Computed values

Calculations on IrCa2Sr [Pnma, orthorhombic] with r²SCAN yield a bare intraband plasma frequency ħω_p of 2.36 eV, a smallest principal Drude plasma energy ħω_p of 1.86 eV, an energy of the lowest plasmon mode of 7.31 eV, a −ε′/ε″ (633 nm) of 0.22, a solar absorptance at zero transmittance of 48 % and a visible light transmission (VLT) through a 10 nm film of 36 %.

Calculations on LaBN [Cmcm] with r²SCAN yield a bare intraband plasma frequency ħω_p of 4.33 eV, a smallest principal Drude plasma energy ħω_p of 2.54 eV, an energy of the lowest plasmon mode of 12.75 eV, a solar absorptance at zero transmittance of 56 %, a visible light transmission (VLT) through a 10 nm film of 55 % and a hyperbolic window width of 0.55 eV.

Calculations on CaBa4Sb3O12 [Im-3m, cubic] with r²SCAN yield a bare intraband plasma frequency ħω_p of 2.09 eV, an energy of the lowest plasmon mode of 1.01 eV, an interband threshold energy Eib of 4.09 eV, a transparency bandwidth above the plasmon resonance of 3.07 eV, a solar absorptance at zero transmittance of 83 % and a visible light transmission (VLT) through a 10 nm film of 97 %.

With r²SCAN, we obtain for Ga3CuMg3Ge2 [P-62m, hexagonal] a bare intraband plasma frequency ħω_p of 5.32 eV, a smallest principal Drude plasma energy ħω_p of 5.06 eV, an energy of the lowest plasmon mode of 14.85 eV, a −ε′/ε″ (633 nm) of 0.13, a solar absorptance at zero transmittance of 34 % and a visible light transmission (VLT) through a 10 nm film of 9 %.